formula  space group  system  functional  remark  result
rhombohedral Hf2SrBaO6  R3  at 2.5 GPa  DFT-r2SCAN  -  lowest optical phonon frequency at Γ (imaginary shown as negative) 108.5 cm-1; ε_∞ (isotropic average) 3.758; orientationally averaged refractive index in the long-wavelength limit 1.939; optical birefringence (extraordinary minus ordinary) -0.078
rhombohedral CuNi2Ba2  R-3m  -  r2SCAN+rVV10  -  energy above the convex hull 3 meV per atom; atomization energy per atom 3.68 eV per atom; crystallographic density D_x 5.46 g/cm³
tetragonal La5GeSe4  I4/m  neutral interstitial H atom, 30-atom cell  DFT-HSE06  -  D(E) averaged from about 0.4 eV below to about 0.4 eV above E_F 0.366 states/eV per atom
YGe on a Ge (100) substrate  -  -  r2SCAN with HSE06 band edges  -  Schottky barrier to the conduction band 0.512 eV; Schottky barrier to the valence band 0.140 eV
tetragonal ZnCdSe2  P-4m2  Cd vacancy defect, in the growth that favours it most  r2SCAN+rVV10 with HSE06 band edges  further charges may be stable  defect formation energy of the +2 charge state for E_F at the valence band edge 1.68 eV; defect formation energy of the +1 charge state for E_F at the valence band edge 2.22 eV; defect formation energy of the 0 charge state for E_F at the valence band edge 2.23 eV; defect formation energy of the -1 charge state for E_F at the valence band edge 2.40 eV; defect formation energy of the -2 charge state for E_F at the valence band edge 3.28 eV
orthorhombic PdMg3  Cmcm  -  DFT-r2SCAN  -  CIE L* 93; a* value -2; b* (CIELAB color) 2; CIELAB chroma 3
tetragonal Bi2Pt2HfMg  I-42d  -  DFT-r2SCAN  -  average volume per atom 22.7 Å^3/atom
PtSnS  Pca21  -  DFT-r2SCAN  -  average volume per atom 19.5 Å^3/atom
monoclinic FePS  P2/m  -  DFT-r2SCAN  -  CIE L* 74; a* value 1; b* (CIELAB color) -3; CIELAB chroma 3
Cs2CoCrS4  Fddd  -  r2SCAN+rVV10  -  Cr–S nearest-neighbor distance 2.18 Å; Co–S nearest-neighbor distance 2.23 Å; Cs–S nearest-neighbor distance 3.51 Å
zinc oxide  -  Ce dopant on a Zn site  r2SCAN with HSE06 band edges  further charges may be stable  zero-phonon line energy E_ZPL for capture of a hole by the defect with charge +1 1.66 eV; structural relaxation energy after a defect of charge +1 captures a hole 0.44 eV; average phonon energy for hole capture in charge state +1 57 meV; Huang–Rhys factor (lower bound) for hole capture in the +1 charge state 7.7; classical NMP hole-capture barrier (initial charge state +1) 0.84 eV; emission maximum assuming radiative hole capture by a center of charge +1 1.22 eV
monoclinic In2GeTe6  C2/c  -  r2SCAN+rVV10 shifted to the HSE06 gap  -  computed absorption onset relative to the band gap 0.17 eV; lowest photon energy with direct absorption coefficient α_dir ≥ 10 μm⁻¹ 1.70 eV; linear absorption coefficient (direct transitions, 589 nm) 28 per μm; ideal PCE at 0.5 μm absorber thickness (direct transitions only) 28.1 %
rhombohedral TaLi7O6  R3  -  DFT-r2SCAN  -  phonon free energy at 50 K 77 meV per atom; phonon free energy at 100 K 76 meV per atom; phonon free energy at 200 K 71 meV per atom; phonon free energy at 298 K 59 meV per atom; phonon free energy at 600 K -10 meV per atom; phonon free energy at 1000 K -157 meV per atom
rhombohedral Ca3GeN3  R-3  -  DFT-r2SCAN  -  √⟨u_c²⟩ of Ca at 298 K 0.083 Å; Ca RMS displacement ⊥ c at 298 K 0.079 Å; √⟨u_c²⟩ of Ge at 298 K 0.066 Å; Ge RMS displacement ⊥ c at 298 K 0.064 Å; √⟨u_c²⟩ of N at 298 K 0.093 Å; N RMS displacement ⊥ c at 298 K 0.078 Å
tetragonal SnMgAg2Se4  I-42m  -  DFT-HSE06  -  computed E_g 1.02 eV
hexagonal MoW2Te6  P-6m2  Bi dopant on a Mo site, 1 in 4  rVV10  doubtful: the moment doesn't fit the electron count, so bands are partly filled on this k-mesh  computed occupied-unoccupied gap 0.000 eV
orthorhombic potassium thioarsenate  Pnma  -  r2SCAN+rVV10  -  effective mass of electrons 1.20 m_0
AcHICl  R3m  -  r2SCAN shifted to the HSE06 gap + spin-orbit coupling  -  lowest photon energy with direct absorption coefficient α_dir ≥ 1 μm⁻¹ 4.67 eV; computed absorption onset relative to the band gap 0.08 eV; lowest photon energy with direct absorption coefficient α_dir ≥ 10 μm⁻¹ 4.97 eV; linear absorption coefficient (direct transitions, 589 nm) 0.00 per μm; ideal PCE at 0.5 μm absorber thickness (direct transitions only) 0.0 %
monoclinic Ag2RbF5  C2/c  -  DFT-r2SCAN  -  energy offset ΔE to the next same-spin valence band 0.17 eV
In2Se3  I41md  -  r2SCAN and r2SCAN+rVV10  -  largest linear electro-optic coefficient 2.51 pm/V; largest EO figure of merit n³r 28.5 pm/V; highest n³r normalized by the relative permittivity in the field direction 3.99 pm/V
LaPt  Cmcm  -  PBEsol + spin-orbit coupling  -  dimensionless electron–phonon coupling (EPC) strength λ 0.41; relative contribution of the three lowest phonon branches to λ 41 %; superconducting T_c 0.18 K; anisotropic T_c 0.19 K; Tc (McMillan) 0.21 K; T_c^AD 0.21 K
hcp Hf  P63/mmc  -  DFT-r2SCAN  -  unscreened plasma energy of the conduction electrons 4.28 eV; minimum unscreened plasma energy over polarizations 4.21 eV; energy of the lowest-lying plasmon 9.27 eV; α_s (opaque sample) 43 %; light transmittance τ_v of a 10 nm layer 17 %; width of the hyperbolic frequency range 0.00 eV
SrPbO2  P-3m1  -  DFT (LDA)  -  computed E_g 0.98 eV
monoclinic Ga4Cu2Pd3  C2/m  -  DFT-r2SCAN  -  CIE L* 81; a* value 4; b* (CIELAB color) 8; CIELAB chroma 9